Calculated properties

Calculations on Ag3Pd3O8 (R-3m) with r²SCAN yield a volume of the conventional unit cell (hexagonal axes) of 518.3 Å³ and a number of formula units Z of 3.

Calculations on AlNbCN (P4/mmm) with PET-OMat-S (machine-learned potential) yield a volume of the conventional unit cell (4 atoms) of 41.68 Å³.